DFT results

DFT-r2SCAN predicts that trigonal Ni10ZnP3 (No. 164) has a formation enthalpy of -0.4 eV/atom.
DFT-r2SCAN gives cubic Au7Si (No. 225) a frequency of the lowest Γ-point optical mode (negative values denote imaginary frequencies) of -47.71 cm⁻¹.
the study of doping limits (r²SCAN, against HSE06's band edges) predicts that orthorhombic ZnGeAs2 (No. 26) has a Fermi-level limit for hole doping, measured upward from the top of the valence band of -0.54 eV and a depth of the n-type pinning level below the bottom of the conduction band of -0.27 eV.
DFT-r2SCAN gives cubic Cu2ZnO4 (No. 227) an incompressibility of 185 GPa.
r²SCAN+rVV10 gives CuHgUI6 (C2) a Fermi-level density of states of 0.17 per eV per atom.
DFT-r2SCAN gives cubic Ba3CaCu (No. 221) an EFG Vzz (Ba) of -4.95 ×10²¹ V/m², an EFG asymmetry parameter η at the Ba site of 0.00, a Ba NQCC (absolute value) of 28.3 MHz, a max. NQR freq. (Ba) of 14.1 MHz, an EFG Vzz (Ca) of 0.00 ×10²¹ V/m² and an EFG Vzz (Cu) of 0.00 ×10²¹ V/m².
DFT-r2SCAN gives the (110) surface plane of Cr3Si-type Nb3Pt (Nb termination above Pt) an electron work function of 3.7 eV.
DFT-HSE06 gives monoclinic K2Tl2IrO6 (No. 12) a calculated band-gap energy of 0.0 eV.
DFT-r2SCAN predicts that tetragonal La2Pt3SnSi4 (No. 115) has an average interband ε₂ between 800 and 2500 nm of 26.
r²SCAN+U gives rhombohedral NiIrF6 (No. 148) an EFG asymmetry parameter η at the Ni site of 0.00, an EFG Vzz (F) of 18.1 ×10²¹ V/m² and an EFG asymmetry parameter η at the F site of 0.12.
GAM predicts that LiAgIn2S4 (I-4) has a frequency of the lowest Γ-point optical mode (negative values denote imaginary frequencies) of 54.20 cm⁻¹.
r²SCAN+rVV10 with HSE06 band edges predicts that Se-site P in tetragonal Ba2TeSe2 (No. 139) has a (0/1-) defect level above the top of the valence band of 0.77 eV and a (0/1-) defect level below the bottom of the conduction band of 1.20 eV.
vdW-DF-cx predicts that hexagonal Co6BSn2 (No. 189) (remark: doubtful: it includes the strain energy of another functional's geometry) has a formation enthalpy of 0.0 eV/atom.
PBEsol+DMFT gives tetragonal MoPt3 (No. 123) a largest local d moment surviving at long times in the paramagnet of 0.114 μB, a largest instantaneous d-shell magnetic moment of 1.770 μB and a quasi-particle mass in units of the bare band mass of 1.047.
r²SCAN+U predicts that cubic Ni2Sc2O7 (No. 227) (calculated at 300 K) has a κL of 12 W m⁻¹ K⁻¹, a kL (no isotope scattering) of 12 W m⁻¹ K⁻¹, a lattice thermal conductivity of a polycrystal with 100 nm grains of 6.4 W m⁻¹ K⁻¹, a thermal diffusivity of the lattice of 3.8 mm²/s, a ρc_v of 3.05 MJ/(m³ K) and a heat-capacity-weighted mean anharmonic linewidth relative to frequency (%) of 2.2.
GFN1-xTB (tight binding) gives SiGe (P63/mmc) an average volume per atom of 19 Å3/atom.